Simulation summary

| Formula | Space group | Case | Theory | Remark | Result | experimental value |
|---|---|---|---|---|---|---|
| Bi2Ru2O7 | Fd-3m | O migration by the vacancy mechanism, path: the easiest | r2SCAN on a learned potential's paths | - | migration barrier 3.20 eV | - |
| WNbS2Se2 | P3m1 | - | r2SCAN+D3(BJ) | - | density 6.932 g/cc; avg. NN distance r_NN 2.479 Å; lattice parameter a 3.311 Å; c-axis lattice parameter 12.59 Å; mean Nb-site bond distance (CN = 6) 2.516 Å | - |
| Ga₃SiCN₃ | Pm | - | r2SCAN | signs depend on the cell's orientation | piezoelectric charge constant (d11) 1.9 pC/N; piezoelectric charge constant (d12) -0.9 pC/N; piezoelectric charge constant (d13) -1.0 pC/N; piezoelectric charge constant (d15) -0.3 pC/N; piezoelectric charge constant (d24) -0.9 pC/N; piezoelectric charge constant (d26) -1.8 pC/N | - |
| Sc6FeTe2 | P-62m | - | r2SCAN | - | avg. screening shift (Sc 2p3/2) -0.15 eV | - |
| AlInAg₂Se₄ | I4̄ | (102) slab, outermost layer Se, subsurface Ag₂InAlSe₂, from the bulk band edges | r2SCAN+rVV10 | - | surface electron affinity 4.8 eV | - |
| VPaKO₅ | C2/c | - | r2SCAN | - | conduction-band effective mass 4.30 m0 | - |
| defect zinc-blende Si₃P₄ | - | Ge atom occupying a P lattice site (GeP), in the growth that favours it most | r2SCAN with HSE06 band edges | - | formation energy at the VBM for charge state +3 1.51 eV; formation energy at the VBM for charge state +2 0.89 eV; formation energy at the VBM for charge state +1 0.52 eV; formation energy at the VBM for charge state 0 1.04 eV; formation energy at the VBM for charge state -1 2.11 eV | - |
| ordered GaAs₀.₇₅P₀.₂₅ | P4̄3m | - | r2SCAN | - | position of the strongest Raman peak 264 cm-1; strongest Raman peak area as % of total spectral area 59; Raman scattering efficiency S of the strongest mode 2000 ×10⁻⁹ per cm per sr; total Raman scattering efficiency 3400 ×10⁻⁹ per cm per sr; mean optical dielectric constant 10.92 | GaAs0.75P0.25 (alloy, F-43m): electronic permittivity 10.291 (single crystal, 300 K, infrared optical measurement) |
| Hf3TiO8 | P-1 | Nb on Hf's site, site 2i at 0.22 0.79 0.77 | r2SCAN with HSE06 band edges | - | (+1/0) thermodynamic transition level below the conduction band edge 0.88 eV | - |
| Ga₅PtSc₃ | P6̄2m | (101̄0) slab, 11.4 Å film | HSE06 | doubtful: it includes the strain energy of another functional's geometry | surface energy 1.6 J/m² | - |
| Nb₅Ti | Cmmm | at 7.5 GPa | HSE06 | - | DOS near E_F (about ±0.2 eV) 1.067 states/eV per atom | - |
| CaHBr(001) [P4/nmm]/MgO(100) [Fm3̄m] heterostructure | - | - | r2SCAN+rVV10 with HSE06 band edges | - | ΔE_v (CaHBr relative to MgO) -1.22 eV; ΔE_c (CaHBr relative to MgO) -2.76 eV | - |